Computed values

ordered Zr0.5Ti1.5Ni in C2/m, #12 by r²SCAN -> field gradient Vzz (Zr) 3.82 ×10²¹ V/m², field gradient's asymmetry (Zr) 0.31, quadrupole coupling size (Zr) 16.3 MHz, highest NQR line (Zr) 4.78 MHz
Y5GeS4 in I4/m, #87 by r²SCAN -> field gradient Vzz (Ge) 2.04 ×10²¹ V/m², field gradient's asymmetry (Ge) 0.00, quadrupole coupling size (Ge) 9.68 MHz, highest NQR line (Ge) 1.61 MHz, field gradient Vzz (S) -0.57 ×10²¹ V/m², field gradient's asymmetry (S) 0.91
LaPt2P2 in P4/nmm, #129 by r²SCAN -> field gradient Vzz (La) -4.15 ×10²¹ V/m², field gradient's asymmetry (La) 0.00, quadrupole coupling size (La) 20.7 MHz, highest NQR line (La) 4.43 MHz
adamite (Zn2(AsO4)(OH)) by r²SCAN -> field gradient Vzz (H) 4.23 ×10²¹ V/m², field gradient's asymmetry (H) 0.02, quadrupole coupling size (H) 0.292 MHz, highest NQR line (H) 0.221 MHz, field gradient Vzz (As) -1.80 ×10²¹ V/m², field gradient's asymmetry (As) 0.99
Tl2CuCo3F12 in P1, #1 by r2SCAN+U -> field gradient Vzz (Cu) -18.7 ×10²¹ V/m², field gradient's asymmetry (Cu) 0.18, quadrupole coupling size (Cu) 99.7 MHz, highest NQR line (Cu) 50.1 MHz
Sr2MnPt3Sb4 in P-4m2, #115 by r²SCAN -> field gradient Vzz (Sr) 1.47 ×10²¹ V/m², field gradient's asymmetry (Sr) 0.42, quadrupole coupling size (Sr) 10.9 MHz, highest NQR line (Sr) 1.78 MHz, field gradient Vzz (Mn) -0.49 ×10²¹ V/m², field gradient's asymmetry (Mn) 0.00
Zr2Rh2Al in Immm by r²SCAN -> field gradient Vzz (Al) 3.99 ×10²¹ V/m², field gradient's asymmetry (Al) 0.72, quadrupole coupling size (Al) 14.2 MHz, highest NQR line (Al) 3.92 MHz
Mg2FeRh4Sn in P4/mmm, #123 by r²SCAN -> field gradient Vzz (Fe) 0.24 ×10²¹ V/m², field gradient's asymmetry (Fe) 0.00, field gradient Vzz (Rh) 0.92 ×10²¹ V/m², field gradient's asymmetry (Rh) 0.86, field gradient Vzz (Sn) 0.92 ×10²¹ V/m², field gradient's asymmetry (Sn) 0.00
lead hexafluorozirconate in Cmme, #67 by r²SCAN -> field gradient Vzz (Pb) 8.39 ×10²¹ V/m², field gradient's asymmetry (Pb) 0.07, field gradient Vzz (Zr) 6.56 ×10²¹ V/m², field gradient's asymmetry (Zr) 0.48, quadrupole coupling size (Zr) 27.9 MHz, highest NQR line (Zr) 8.04 MHz
RbMnScS3 in Cmcm, #63 by r²SCAN -> field gradient Vzz (Rb) 3.76 ×10²¹ V/m², field gradient's asymmetry (Rb) 0.34, quadrupole coupling size (Rb) 12.1 MHz, highest NQR line (Rb) 6.18 MHz, field gradient Vzz (Mn) -3.31 ×10²¹ V/m², field gradient's asymmetry (Mn) 0.24
KGaSi3O8 feldspar in P-1, #2 by r²SCAN -> field gradient Vzz (K) 1.89 ×10²¹ V/m², field gradient's asymmetry (K) 0.93, quadrupole coupling size (K) 2.75 MHz, highest NQR line (K) 1.56 MHz, field gradient Vzz (Ga) -2.77 ×10²¹ V/m², field gradient's asymmetry (Ga) 0.50
Eu(SH)Br in P63mc, #186 by r2SCAN+rVV10 -> field gradient Vzz (Eu) 10.0 ×10²¹ V/m², field gradient's asymmetry (Eu) 0.00, quadrupole coupling size (Eu) 219 MHz, highest NQR line (Eu) 65.6 MHz, field gradient Vzz (H) 2.25 ×10²¹ V/m², field gradient's asymmetry (H) 0.00